Computed values

compound	space group	method	result
Mg2AsN3	Cmc2_1	DFT-r2SCAN	high-frequency dielectric constant ε∞ 4.41; lattice contribution to the static dielectric constant 4.25; refr. index 2.10; birefringence magnitude 0.069; reflectance in the transparent region below the gap 0.126; optical polarizability 9.12 Å³ per formula unit
PdTa2S4Se2	C2/m	r²SCAN+D3(BJ)	ρ 6.883 g/cm^3; mean nearest-neighbor separation 2.425 Å; a-axis lattice constant 12.15 Å; lattice parameter b 3.302 Å; lattice constant c 9.983 Å; β angle of the conventional unit cell 114.7 °
LuAg3Cl6	R-3	DFT-HSE06	calculated bandgap 4.3 eV
NaAu2Sb2	C2/m	r²SCAN+rVV10	ratio of absorption cross-section to particle volume for a small sphere suspended in water at wavelengths of 400 to 700 nm 12 μm²/μm³; ratio of absorption cross-section to particle volume for a small sphere suspended in water at wavelengths of 700 to 1350 nm 7.5 μm²/μm³